Simulation summary

With r2SCAN with spin–orbit coupling, we obtain for electron carriers in Ta₂BiO₆F in Imma a Seebeck coefficient (1e+18 cm⁻³ doping, 300 K) of -467 μV K⁻¹, a Seebeck coefficient (1e+19 cm⁻³ doping, 300 K) of -273 μV K⁻¹, a Seebeck coefficient (1e+20 cm⁻³ doping, 300 K) of -115 μV K⁻¹ and a Seebeck coefficient (1e+21 cm⁻³ doping, 300 K) of -63 μV K⁻¹.
Calculations on IrMg₂ in I4/mmm with DFT-r2SCAN yield an EFG V_zz (Mg) of 0.81 ×10²¹ V/m², an electric field gradient asymmetry η at the magnesium nucleus of 0.00, an absolute value of eQV_zz/h at the magnesium nucleus of 3.91 MHz and a Mg NQR frequency ν_NQR (highest line) of 1.17 MHz.
Calculations on NpGa₂SrBr₈ in P2/m with DFT-HSE06 yield a calculated smallest direct band-gap energy E_g,dir of 1.45 eV.
With DFT-r2SCAN, we obtain for AgNaO in I4/mmm a Fröhlich coupling constant for electrons of 0.96, a Fröhlich polaron binding energy for electrons of 44.5 meV, an electron large-polaron effective mass of 0.715 m₀, a hole Fröhlich coupling constant α of 2.31 and a hole Fröhlich polaron binding energy E_pol of 110.4 meV.
Calculations on HgFr₂Po₂ in C2/m with r2SCAN with spin–orbit coupling yield a SOC-induced valence-band spin splitting of 0.00 meV, a coefficient α of the SOC-induced valence-band spin splitting of 0.00 eV Å, a conduction band spin-splitting energy of 0.00 meV and a linear spin-splitting coefficient of the conduction band of 0.00 eV Å.
With r2SCAN with HSE06 band edges, we obtain for Vac_O in Hf₂Ba₃O₇ in I4/mmm (2b lattice site, (x, y, z) = (0, 0, 0.5), growth limit where this defect forms most easily) (remark: further charges may be stable) a ΔH_f (E_F = E_VBM + E_g/2) of -1.07 eV.
With DFT-r2SCAN, we obtain for MnAg₄Cl₆F in F4̄3m a Curie temperature (Tc) of 192 K, a mean-field ordering temperature of 241 K, a Curie–Weiss θ of 241 K and a spin wave (SW) bandwidth W_SW of 42 meV.
Calculations on ordered SnSe₀.₂₅S₀.₇₅ in Pm with r2SCAN+rVV10 yield a c_V(298 K) of 0.293 kJ/(kg K).
Calculations on Sn₈AlLa₂ in P4/mmm with DFT-r2SCAN yield an EFG V_zz (La) of 3.63 ×10²¹ V/m², an electric field gradient asymmetry η at the lanthanum nucleus of 0.00, an absolute value of eQV_zz/h at the lanthanum nucleus of 18.1 MHz, a La NQR frequency ν_NQR (highest line) of 3.87 MHz, an EFG V_zz (Al) of 0.51 ×10²¹ V/m² and an electric field gradient asymmetry η at the aluminum nucleus of 0.00.
With DFT-PBEsol, we obtain for MgGa2SiN4 in I-42m a single-crystal elastic constant C33 of 234.5 GPa, a single-crystal elastic constant C44 of 158.7 GPa, a Hill-averaged Poisson ratio of 0.266, a longitudinal sound speed in the polycrystalline material of 8.317 km s⁻¹, a v_t (polycrystal) of 4.695 km s⁻¹ and a θ_D^el of 699.8 K.
With DFT-r2SCAN, we obtain for Cu₂TlF₈ in I422 a magnetic moment per atom of 0.09 μB/atom.
With DFT-r2SCAN, we obtain for GaMg₄Ba₅ in P4/mmm a hyperbolic bandwidth of 0.00 eV and an average interband ε₂ between 800 and 2500 nm of 26.
With r2SCAN with HSE06 band edges, we obtain for Fᵢ in LiSbF₆ in R3̄ an E_ZPL (electron capture, initial charge 0) of 4.19 eV, an E_rel (e⁻ capture at q = 0) of 2.46 eV, an avg. phonon energy (e⁻ capture at q = 0) of 58 meV, a classical barrier for nonradiative electron capture in the 0 charge state of 0.31 eV, a PL band maximum ħω_max for radiative capture of a CBM electron in charge state 0 of 1.73 eV and an emission bandwidth at 300 K for electron capture by a center of charge 0 of 0.99 eV.
Calculations on francisite-type YCu₃O₈Se₂Cl with r2SCAN and HSE06 yield a ν of the strongest IR band of 684 1/cm, an absolute infrared intensity of the most intense band of 1191 km/mol, an infrared intensity sum of 6670 km/mol and a frequency of the highest polar LO mode of 825 1/cm.
With DFT-r2SCAN, we obtain for Zn₆PdCa₁₂ in Im3̄ an average Bader volume per Ca atom of 19.2 Å3, an average Bader volume per Pd atom of 79.0 Å3 and an average Bader volume per Zn atom of 42.0 Å3.
Calculations on LiMgPS4 in I-4 with DFT-r2SCAN yield a V/N of 22.8 Å3/atom.
Calculations on IrCoMn₄Si₂ in P4̄m2 with DFT-r2SCAN yield a Mn 3d partial density of states at the Fermi level per eV per Mn atom of 0.74, a Co 3d partial density of states at the Fermi level per eV per Co atom of 0.45, an Ir 5d partial density of states at the Fermi level per eV per Ir atom of 0.33 and a Si 3p partial density of states at the Fermi level per eV per Si atom of 0.20.
With DFT-HSE06, we obtain for CrAg₃F₈ in C222 a calculated band-gap energy of 0.74 eV.
Calculations on ZrHgK₂I₆ in R3 with r2SCAN+rVV10 yield an average Bader volume per K atom of 24.1 Å3, an average Bader volume per Hg atom of 40.2 Å3, an average Bader volume per Zr atom of 14.4 Å3 and an average Bader volume per I atom of 52.1 Å3.
With HSE06 with spin–orbit coupling, we obtain for Si/Si0.8125Ge0.09375Sn0.09375 on Si(001) a ΔE_c (Si₀.₈₁₂₅Ge₀.₀₉₃₇₅Sn₀.₀₉₃₇₅ relative to Si) of -0.001 eV, a ΔE_v (Si relative to Si₀.₈₁₂₅Ge₀.₀₉₃₇₅Sn₀.₀₉₃₇₅) of -0.507 eV, a calculated band gap E_g of Si of 1.123 eV and a calculated band gap E_g of Si₀.₈₁₂₅Ge₀.₀₉₃₇₅Sn₀.₀₉₃₇₅ of 0.614 eV.
With DFT-r2SCAN, we obtain for Rh₂ErGe₂ in I4/mmm an elastic stiffness C11 of 226 GPa, an elastic stiffness C12 of 118 GPa, an elastic stiffness C13 of 106 GPa, an elastic stiffness C33 of 241 GPa, an elastic stiffness C44 of 67.2 GPa and an elastic stiffness C66 of 100 GPa.
Calculations on Au₃Co in I4/mmm with DFT-PBEsol (remark: not the ground state) yield a V/N of 15.5 Å3/atom.
Calculations on LaZr2Zn in P4mm with DFT-r2SCAN yield a plasma frequency of 3.64 eV, a root mean square (RMS) electron velocity on the Fermi surface of 3.23 ×10⁵ m/s, a ρλ of 13.4 ×10⁻¹⁶ Ω m², a minimum plasma frequency of 2.91 eV, a highest plasma frequency ω_p in any direction of 3.96 eV and a ρλ along the most favorable axis of 11.0 ×10⁻¹⁶ Ω m².
With r2SCAN+rVV10, we obtain for HfInBiSe in P1 a heat of formation of -0.65 eV atom⁻¹.